DFT results

I2Se [P42/mnm, No. 136] / optB86b-vdW / unit cell volume (6 atoms) 243.0 Å³
NiPdPtSi3 [Pmm2, No. 25] / mBEEF / volume of the conventional unit cell (6 atoms) 84.44 Å³
ReTiMoS6 [P3m1] / r2SCAN+D3(BJ) / unit cell volume (Z = 1) 162.3 Å³ / volume per atom 18.03 Å³
Be15CoO16 [Cm, No. 8] / r2SCAN / volume of the unit cell 456.3 Å³ / number of atoms in the cell 64
AgNp3O12Rb4 [Im-3m, No. 229] / r2SCAN+U / unit-cell volume 639.2 Å³ / number of formula units Z 2
Mo3Rh2Co [P-6m2] / PBEsol / unit cell volume 82.80 Å³ / number of formula units Z 1
CsCl-type AlSc / HSE06+D3 / cell volume V (Z = 1) 36.06 Å³
CdLaMgSc [F-43m, No. 216] / r2SCAN / cell volume V (16 atoms) 427.8 Å³
MgInGaO4 [Imma] / LDA / cell volume 321.9 Å³ / number of atoms in the cell 28
AsP5Y6 [C2/m, No. 12] / PBEsol / unit cell volume (Z = 2) 534.6 Å³ / volume per atom 22.27 Å³
GdGe30NaSe8Te24 [Cm, No. 8] / r2SCAN+rVV10 / conventional cell volume 3411 Å³ / number of formula units Z 2 / volume per atom 26.65 Å³
Li2MnBr5 [Cm] / r2SCAN+U+rVV10 / unit cell volume (Z = 2) 423.5 Å³
Ca2SeTe [R3m] / PET-MAD-S 1.6+D3(BJ) (machine-learned potential) / cell volume (hexagonal axes) 466.7 Å³ / number of atoms in the cell 12
CoSiTi [P63mc, No. 186] / AM05 / cell volume (Z = 2) 76.67 Å³ / volume per atom 12.78 Å³
GaInLa2O6 [R-3, No. 148] / PET-OMat-S (machine-learned potential) / volume of the unit cell (hexagonal axes) 400.3 Å³ / number of atoms in the cell 30
Ge2NiTa2 [C2/m, No. 12] / PBEsol / volume of the unit cell 296.5 Å³ / number of formula units Z 4